{"formula": "Al2 Te4 Zr1", "sg": "R3m", "xc": "rev-vdW-DF2", "unit cell volume (hexagonal axes, 21 atoms) [Å³]": 628.1}
{"formula": "ordered K1.5Rb0.5Se0.5Te0.5", "sg": "R3m", "xc": "mBEEF", "unit cell volume (hexagonal axes) [Å³]": 784.3, "number of atoms in the cell": 18, "volume per atom [Å³]": 43.57}
{"formula": "Ca1 Co1 Mn1 O4", "sg": "Pnma", "xc": "PBE+U", "unit cell volume [Å³]": 302.1, "number of atoms in the cell": 28, "volume per atom [Å³]": 10.79}
{"formula": "Mg2Al2Te4Se", "sg": "P-3m1", "xc": "HSE06+D3", "unit cell volume (Z = 1) [Å³]": 255.3}
{"formula": "germanium(IV) oxide", "sg": "Ama2", "xc": "PET-OMat-S (machine-learned potential)", "unit cell volume [Å³]": 408.3, "number of atoms in the cell": 24, "volume per atom [Å³]": 17.01}
{"formula": "Th2IrH3O2", "sg": "Immm", "xc": "r²SCAN+rVV10", "unit cell volume [Å³]": 196.3, "number of atoms in the cell": 16, "volume per atom [Å³]": 12.27}
{"formula": "Gd1 K1 O6 Ru2", "sg": "P4/mmm", "xc": "PBEsol", "unit cell volume [Å³]": 116.7, "number of atoms in the cell": 10, "volume per atom [Å³]": 11.67}
{"formula": "Al1 Cu5 Ni2", "sg": "C2/m", "xc": "PET-OMAD-S (machine-learned potential)", "unit cell volume (16 atoms) [Å³]": 180.9}